Within r²SCAN+U shifted to the HSE06 gap, MgUF6 (Fm-3m) is found to have a photon energy at which the direct absorption coefficient reaches 10 μm⁻¹ of 6.96 eV, an α<sub>dir</sub>(589 nm) of 0.00 per μm and an ideal solar cell efficiency η (thickness L = 0.5 μm, direct absorption) of 0.1 %.

Within r²SCAN+rVV10 shifted to the HSE06 gap, RbAuBr2Cl (I4/mmm) is found to have a photon energy at which the direct absorption coefficient reaches 10 μm⁻¹ of 0.71 eV and an ideal solar cell efficiency η (thickness L = 0.5 μm, direct absorption) of 18.2 %.

Hf<sub>3</sub>GeO<sub>8</sub> (P-43m) was studied in r²SCAN shifted to the HSE06 gap, where its photon energy at which the direct absorption coefficient reaches 10 μm⁻¹ equals 7.18 eV, its α<sub>dir</sub>(589 nm) equals 0.00 per μm and its ideal solar cell efficiency η (thickness L = 0.5 μm, direct absorption) equals 0.0 %.

PbZrF<sub>6</sub> (Fm-3m) was studied in r²SCAN shifted to the HSE06 gap+SOC, where its photon energy at which the direct absorption coefficient reaches 10 μm⁻¹ equals 6.47 eV, its α<sub>dir</sub>(589 nm) equals 0.00 per μm and its ideal solar cell efficiency η (thickness L = 0.5 μm, direct absorption) equals 0.0 %.

LiScIn2Cl6 (Fm-3m) was studied in r²SCAN+rVV10 shifted to the HSE06 gap, where its photon energy at which the direct absorption coefficient reaches 10 μm⁻¹ equals 4.64 eV, its α<sub>dir</sub>(589 nm) equals 0.00 per μm and its ideal solar cell efficiency η (thickness L = 0.5 μm, direct absorption) equals 0.0 %.

Within r²SCAN+rVV10 shifted to the HSE06 gap, K2TcCl6 (Fm-3m) is found to have a photon energy at which the direct absorption coefficient reaches 10 μm⁻¹ of 3.51 eV, an α<sub>dir</sub>(589 nm) of 0.00 per μm and an ideal solar cell efficiency η (thickness L = 0.5 μm, direct absorption) of 1.0 %.

Zn<sub>4</sub>B<sub>6</sub>O<sub>13</sub> (I-43m) was studied in r²SCAN shifted to the HSE06 gap, where its photon energy at which the direct absorption coefficient reaches 10 μm⁻¹ equals 6.22 eV, its α<sub>dir</sub>(589 nm) equals 0.00 per μm and its ideal solar cell efficiency η (thickness L = 0.5 μm, direct absorption) equals 0.0 %.

iodosodalite (Na<sub>4</sub>Al<sub>3</sub>Si<sub>3</sub>O<sub>12</sub>I) was studied in r²SCAN shifted to the HSE06 gap, where its photon energy at which the direct absorption coefficient reaches 10 μm⁻¹ equals 6.76 eV, its α<sub>dir</sub>(589 nm) equals 0.00 per μm and its ideal solar cell efficiency η (thickness L = 0.5 μm, direct absorption) equals 0.0 %.

NaBa<sub>4</sub>U<sub>3</sub>O<sub>12</sub> (Im-3m) was studied in r²SCAN+U shifted to the HSE06 gap, where its photon energy at which the direct absorption coefficient reaches 10 μm⁻¹ equals 5.82 eV, its α<sub>dir</sub>(589 nm) equals 0.00 per μm and its ideal solar cell efficiency η (thickness L = 0.5 μm, direct absorption) equals 0.0 %.

CoRhF<sub>6</sub> (C2) was studied in r²SCAN+U shifted to the HSE06 gap, where its photon energy at which the direct absorption coefficient reaches 10 μm⁻¹ equals 1.25 eV and its ideal solar cell efficiency η (thickness L = 0.5 μm, direct absorption) equals 21.1 %.

Within r²SCAN shifted to the HSE06 gap, Cs<sub>2</sub>RbCmF<sub>6</sub> (Fm-3m) is found to have a photon energy at which the direct absorption coefficient reaches 10 μm⁻¹ of 7.79 eV, an α<sub>dir</sub>(589 nm) of 0.00 per μm and an ideal solar cell efficiency η (thickness L = 0.5 μm, direct absorption) of 0.0 %.

monoclinic KNa2CeCl8 (P2/m) was studied in r²SCAN+rVV10 shifted to the HSE06 gap, where its photon energy at which the direct absorption coefficient reaches 10 μm⁻¹ equals 1.82 eV and its ideal solar cell efficiency η (thickness L = 0.5 μm, direct absorption) equals 26.6 %.